DFT results

We ran r2SCAN on rhombohedral intermetallic La6CoRh2Ir (R3) and found that its electric field gradient Vzz at Co is -1.93 ×10²¹ V/m², its Co quadrupolar asymmetry parameter ηQ is 0.00, its Co quadrupolar coupling constant CQ (absolute value) is 19.6 MHz and its highest nuclear quadrupole resonance frequency of cobalt is 4.20 MHz.
When FrGdMo2O8 (P2/c) is calculated with r2SCAN+U, the shortest Mo–O distance is 1.72 Å, the shortest Gd–O distance is 2.32 Å and the shortest Fr–O distance is 3.18 Å.
We ran r2SCAN+rVV10 on C7H14INaO6 (C2221) and found that its Pugh's ratio B/G is 2.84, its longitudinal wave speed cL is 3.16 km/s, its vt is 1.55 km/s, its vm is 1.74 km/s, its θ_Debye is 238 K and its κ_min is 0.74 W m⁻¹ K⁻¹.
We ran evGW@r2SCAN on orthorhombic O4SiSn (Cmmm) (at 15 GPa) and found that its calculated smallest direct gap is 6.229 eV.